At the r2SCAN with HSE06 band edges level, the H interstitial in GeAs₂O₄ (space group No. 14) (under the most favorable growth conditions for the defect) (remark: further charges may be stable) shows a formation energy E_f of the defect with charge +1 for a Fermi level at the top of the valence band of -0.27 eV, a formation energy E_f of the defect with charge 0 for a Fermi level at the top of the valence band of 2.33 eV and a formation energy E_f of the defect with charge -1 for a Fermi level at the top of the valence band of 3.42 eV.

At the HSE06+SOC level, the junction between GaSb and CdₓMg₁₋ₓSe (x = 0.4375) on a (110) GaSb substrate (remark: this method failed a lab check: barrier for electrons) shows a conduction band offset (Cd₀.₄₃₇₅Mg₀.₅₆₂₅Se relative to GaSb) of -0.252 eV.

According to r2SCAN with HSE06 band edges, a N interstitial in barium hydride nitride (space group No. 166) (remark: further charges may be stable) has a number of unpaired electrons in the +3 charge state of 0.00, a number of unpaired electrons in the +2 charge state of 1, a number of unpaired electrons in the +1 charge state of 2 and a number of unpaired electrons in the -1 charge state of 0.00.

At the r2SCAN meta-GGA level, the 151Eu Mössbauer parameters of Eu₂NiRhIn₄ (space group No. 38) shows an average isomer shift relative to EuF₃ of -7.8 mm/s.

At the r2SCAN+rVV10 level, CrB₄ (101) on a BaCO₃ (101) substrate (remark: this method failed a lab check: work of separation) shows a work of separation of 0.640 J/m^2.

At the DD-RSH-CAM level, CaOF (space group C2/m) shows a calculated E_gap of 9.01 eV.

According to r2SCAN+rVV10 and r2SCAN, C₁₀H₂₆O₆P₂Sn (space group No. 2) has a Fröhlich polaron coupling constant for holes of 5.28, a binding energy of the hole polaron of 232 meV and a mean LO phonon frequency ω_LO of 40 meV.

At the r2SCAN meta-GGA level, the (0001) facet of Sr₅V₃O₁₂(O₂) (space group No. 176) (terminated by a half layer of Sr over 3 O and Sr₃V₃O₆ and, on the other side, terminated by O over a half layer of Sr and 3 O) shows an average surface formation energy of 0.70 J/m^2 and a half the trace of the mean surface stress tensor (tensile positive) of 0.5 N/m.

At the HSE06 hybrid DFT level, Sn₄CGe₃ (space group No. 156) (strained +3.6% in shear between [0001] and [1-100]) shows a N(E) within ~0.2 eV of E_F of 0.096 states/eV per atom, an E_strain of 3.297 meV per atom and a shear stress τ of 1.159 GPa.

At the r2SCAN+SOC level, Cu₂HgSiTe₃Se (space group No. 8) (remark: The undoped crystal's own electrons and holes change the coefficient by 10 μV/K or more up to 10¹⁸ per cm³ at 300 K, up to 10¹⁹ at 600 K and up to 10²⁰ at 900 K, and the second set's often at heavier doping and lower temperature too. Those values, of which some even have their sign reversed, hang on the gap, and on giving electrons and holes the same relaxation time. r2SCAN usually makes a gap too narrow. HSE06 gives these bands a gap of 0.59 eV) shows a largest principal value of the undoped σ/τ tensor at 300 K of 0.28 ×10¹⁸ per Ω m s, a largest principal value of the undoped σ/τ tensor at 600 K of 1.4 ×10¹⁸ per Ω m s, a largest principal value of the undoped σ/τ tensor at 900 K of 3.5 ×10¹⁸ per Ω m s, an undoped electrical conductivity over relaxation time along the second principal axis at 300 K of 0.22 ×10¹⁸ per Ω m s, an undoped electrical conductivity over relaxation time along the second principal axis at 600 K of 1.2 ×10¹⁸ per Ω m s and an undoped electrical conductivity over relaxation time along the second principal axis at 900 K of 2.8 ×10¹⁸ per Ω m s.

According to HSE06 hybrid DFT, Hf₂Ni₂GaBi (space group No. 115) has an average volume per atom of 18.1 Å³/atom.

According to r2SCAN+rVV10, Ba2ZnGaN (space group P21/m) has a resistivity–mean free path product along the worst axis of 350 ×10⁻¹⁶ Ω m².